According to PBE, Na$_2$H$_2$OS (Pm) has a volume of the unit cell (6 atoms) of 91.42 Å³.

At the HSE06 level, scandium(III) telluride (Sc$_2$Te$_3$) (Fddd) shows a volume of the conventional unit cell of 2410 Å³ and a number of formula units Z of 16.

At the HSE06+D3 level, carbon monoxide (CO) (Pnma) (remark: doubtful: two programs disagree under rVV10) shows a cell volume V of 174.7 Å³, a number of atoms in the cell of 8 and a volume per atom of 21.84 Å³.

According to PET-OMat-S (machine-learned potential), Co$_3$Y$_2$Ge (R$\bar{3}$m) has a unit cell volume (hexagonal axes, Z = 3) of 284.7 Å³.

At the LDA level, Sc$_2$MgSe$_2$Te$_2$ (P1) shows a cell volume of 214.4 Å³ and a number of formula units Z of 1.

At the HSE06 level, Ca$_3$PClI$_2$ (P4/mmm) shows a cell volume V of 221.0 Å³, a number of atoms in the cell of 7 and a volume per atom of 31.58 Å³.

According to r²SCAN+rVV10, AlFe$_2$SbS$_5$ (P2$_1$) has a unit cell volume of 282.8 Å³, a number of formula units Z of 2 and a volume per atom of 15.71 Å³.

According to r²SCAN+rVV10, Zn$_2$PdMg (I4/mmm) has a cell volume of 116.6 Å³ and a number of atoms in the cell of 8.

At the PBEsol level, AgNa2Cl3 (P-3m1) shows a unit cell volume of 128.0 Å³ and a number of formula units Z of 1.

According to WC, SrRbSb (P4/nmm) has a unit cell volume of 266.6 Å³, a number of atoms in the cell of 6 and a volume per atom of 44.44 Å³.

At the rigid-ion Morse (force field) level, dicalcium silicate (Ca$_2$SiO$_4$) (P2$_1$/c) shows a unit cell volume of 385.1 Å³ and a number of formula units Z of 4.

At the PBE level, ordered Ta$_{0.5}$Nb$_{0.5}$Bi (P2$_1$/m) shows a cell volume (8 atoms) of 205.3 Å³.